DFT results

| formula | space group | method | remark | result |
|---|---|---|---|---|
| CaPd2H | I4/mmm | r²SCAN | - | unit cell volume (8 atoms) 119.8 Å³ |
| Ti-Ni-Co-Al compound TiNiCo₂Al₁₀ | I4/mmm, No. 139 | r²SCAN | - | unit cell volume (28 atoms) 410.6 Å³ |
| ordered GaSb₀.₂₅P₀.₇₅ | P4̄3m, No. 215 | GGA-PBE | - | unit cell volume (8 atoms) 186.2 Å³ |
| Ta-Mn-Os compound Ta₂MnOs | P4/mmm, No. 123 | r²SCAN | - | unit cell volume (4 atoms) 60.25 Å³ |
| Y2Pt3PdCd2 | Cm | r²SCAN | - | unit cell volume (16 atoms) 320.5 Å³ |
| Hf-Ta-Ru compound Hf₂TaRu | P4/mmm, No. 123 | GGA-PBEsol | - | unit cell volume (Z = 1) 71.62 Å³ |
| SC16 GaAs | Pa-3 | PET-OMat-S (machine-learned potential) | - | unit cell volume 351.0 Å³; number of formula units Z 8; volume per atom 21.94 Å³ |
| L12 IrMn₃ | Pm3̄m, No. 221 | GGA-PBEsol | - | unit cell volume 47.44 Å³; number of formula units Z 1; volume per atom 11.86 Å³ |
| ZnSb2 | Pna21 | HSE | - | unit cell volume (12 atoms) 378.0 Å³ |
| MoWO₆ (molybdenum tungsten oxide) | P1, No. 1 | CHGNet 0.3.0 (machine-learned potential) | doubtful | unit cell volume 116.2 Å³; number of formula units Z 1 |
| Ti-Ni-Al compound TiNi₃Al₂ | P3̄m1, No. 164 | GGA-PBEsol | - | unit cell volume 72.90 Å³; number of atoms in the cell 6 |
| CdZn₂Al₂O₆ (cadmium zinc aluminum oxide) | R3m, No. 160 | MACE-MPA-0+D3(BJ) (machine-learned potential) | - | unit cell volume (hexagonal axes, 33 atoms) 371.9 Å³ |
| hexagonal germanium oxide | - | GGA-PBE | - | unit cell volume 128.8 Å³; number of atoms in the cell 9 |
| W₄SSe₇ | P3m1, No. 156 | PBE+D3(BJ) | - | unit cell volume 233.8 Å³; number of formula units Z 1 |
| HfPd7Au4 | P-1 | r²SCAN | - | unit cell volume (12 atoms) 193.0 Å³ |
| Au-In-Sn compound Au₆In₂Sn | C2/m, No. 12 | GGA-PBEsol | - | unit cell volume 343.4 Å³; number of formula units Z 2 |
| TiVO₄ (titanium vanadium oxide) | I4̄m2, No. 119 | DFT-LDA | - | unit cell volume (Z = 2) 127.9 Å³; volume per atom 10.66 Å³ |
| BiRhRuO₆ (bismuth rhodium ruthenium oxide) | P312, No. 149 | r2SCAN+rVV10 | - | unit cell volume 111.1 Å³; number of atoms in the cell 9 |
| Sc₃VO₆ (scandium vanadium oxide) | Ia3̄, No. 206 | r2SCAN+rVV10 | - | unit cell volume 913.6 Å³; number of atoms in the cell 80 |
| Mg2InGa3O8 | R-3m | GGA-PBEsol | - | unit cell volume (hexagonal axes, 42 atoms) 463.1 Å³ |
| La4AlGa3O12 | P-1 | r2SCAN+rVV10 | - | unit cell volume 229.4 Å³; number of atoms in the cell 20 |
| Al₂Ga₂InSbAs₄ | Cm, No. 8 | DFT-LDA | - | unit cell volume 487.4 Å³; number of formula units Z 2 |
| CH₅NO₂ | Pc, No. 7 | BEEF-vdW | - | unit cell volume (18 atoms) 170.9 Å³ |
| ordered AlSb₀.₂₅As₀.₇₅ | Amm2, No. 38 | MACE-MPA-0 (machine-learned potential) | - | unit cell volume 395.7 Å³; number of atoms in the cell 16 |